First-principles data

Formula; Theory; Remark; Result
junction between β-AlGaO3 and β-Al0.75In0.25GaO3 (substrate: β-Ga2O3(001)); a dielectric-dependent hybrid + SOC; -; "electron barrier from the first layer into the second -0.484 eV; computed first layer's gap 6.04 eV; computed second layer's gap 5.50 eV"
Si0.71875Ge0.28125/Ge on Si0.5Ge0.5(110); HSE06 + SOC; -; "electron barrier from the first layer into the second 0.225 eV; hole barrier from the first layer into the second -0.670 eV; computed first layer's gap 0.993 eV; computed second layer's gap 0.548 eV"
junction between PbZr0.5Ti0.5O3 and KTaO3 (substrate: KTaO3(001)); a dielectric-dependent hybrid + SOC; this method failed a lab check: barrier for electrons; electron barrier from the first layer into the second -0.414 eV
Si0.0625Ge0.9375/Si0.9375Sn0.0625 on Si(001); HSE06 + SOC; -; "electron barrier from the first layer into the second -0.384 eV; hole barrier from the first layer into the second 0.732 eV; computed first layer's gap 0.498 eV; computed second layer's gap 0.846 eV"